Calculated properties

1. CrPdAu$_6$ in C2/m: r2SCAN mean distance from the Cr site to its 12 nearest neighbours 2.880 Å